DFT (LDA) run on Cd3HgSSe3 (Amm2) finished: conventional cell volume = 418.9 Å³, number of atoms in the cell = 16
DFT-PBEsol run on CsKSn2O3 (C2) finished: unit cell volume (Z = 4) = 653.3 Å³, volume per atom = 23.33 Å³
DFT-r2SCAN run on Cr5RhIr6 (Immm) finished: unit cell volume (Z = 2) = 327.6 Å³
DFT-r2SCAN run on InZr6Al (P4/mmm) finished: cell volume V = 172.8 Å³, number of formula units Z = 1
SevenNet-l3i5+D3(BJ) (machine-learned potential) run on Mg2TiSiO6 (R3) finished: unit cell volume (hexagonal axes) = 287.2 Å³, number of formula units Z = 3
DFT (LDA) run on YZnAsS (R-3m) finished: unit-cell volume (hexagonal axes, Z = 6) = 494.6 Å³
DFT-r2SCAN run on Hg2ZnTe3 (Imm2) finished: unit-cell volume (12 atoms) = 396.1 Å³
DFT-PBE run on NaBiF6 (R-3) finished: unit cell volume (hexagonal axes) = 453.8 Å³, number of formula units Z = 3
PET-OMAD-S (machine-learned potential) run on AuAg (P-6m2) finished: unit cell volume (2 atoms) = 33.52 Å³
optPBE-vdW run on CuAsTe (P-3m1) finished: unit cell volume = 157.8 Å³, number of formula units Z = 2
optB88-vdW run on Lu5Sn3 (P63/mcm) finished: volume of the unit cell (16 atoms) = 418.1 Å³, volume per atom = 26.13 Å³
DFT-r2SCAN run on YFe2SiC (Cmcm) finished: volume of the conventional unit cell (20 atoms) = 271.4 Å³
rev-vdW-DF2 run on HfSn2S6 (C2/m) finished: unit cell volume (18 atoms) = 411.9 Å³
DFT-r2SCAN run on C15 NaAu2 finished: cell volume (24 atoms) = 483.1 Å³
N12 run on HfAgZn4 (P4/mmm) finished: cell volume V (6 atoms) = 94.08 Å³
HISS run on ScInZr2N4 (Cmmm) finished: unit cell volume = 188.8 Å³, number of formula units Z = 2
SevenNet-0 (machine-learned potential) run on Nb11Os (Immm) finished: conventional cell volume = 428.9 Å³, number of atoms in the cell = 24
PET-OMat-S (machine-learned potential) run on Fe4InAlB4 (Cmmm) (remark: not the ground state) finished: unit cell volume = 195.9 Å³, number of formula units Z = 2, volume per atom = 9.795 Å³
DFT-PBEsol run on Sr2ZnCdC4N8 (Amm2) finished: volume of the unit cell = 479.8 Å³, number of formula units Z = 2
SevenNet-0 (machine-learned potential) run on ZrNF (F-43m) finished: unit-cell volume = 143.0 Å³, number of formula units Z = 4, volume per atom = 11.91 Å³
TPSS run on RhAl3 (Pmmn) finished: unit cell volume (Z = 2) = 115.3 Å³
r2SCAN+rVV10 run on SrCd2I6 (P-31m) finished: cell volume V (9 atoms) = 353.7 Å³
DFT-r2SCAN run on Cu3Mo2Cl9 (Cm) finished: volume of the unit cell (28 atoms) = 615.7 Å³
SevenNet-l3i5 (machine-learned potential) run on MgZnO2 (R3m) finished: unit cell volume (hexagonal axes, 24 atoms) = 296.1 Å³, volume per atom = 12.34 Å³
DFT-r2SCAN run on TiNbSn2 (P63/mmc) finished: volume of the conventional unit cell = 160.5 Å³, number of formula units Z = 2
DFT-r2SCAN run on MgAl2SiP4 (I-4) finished: volume of the unit cell = 330.2 Å³, number of atoms in the cell = 16
rev-vdW-DF2 run on In3GaS4 (Cm) finished: unit-cell volume = 407.2 Å³, number of formula units Z = 2
DFT-r2SCAN run on Sr2EuMoO6 (C2/m) finished: volume of the conventional unit cell (Z = 2) = 288.2 Å³
DFT-PBEsol run on Ni3Sn4 (C2/m) finished: cell volume = 244.6 Å³, number of atoms in the cell = 14, volume per atom = 17.47 Å³
DFT-r2SCAN run on Ti5Nb5Ge6 (Amm2) finished: unit-cell volume (Z = 2) = 520.3 Å³, volume per atom = 16.26 Å³
AM05 run on TaW5Nb2 (I4/mmm) finished: cell volume (Z = 2) = 260.7 Å³
DFT-r2SCAN run on Pd5AgBe4 (P4/mmm) finished: unit cell volume = 120.9 Å³, number of formula units Z = 1, volume per atom = 12.09 Å³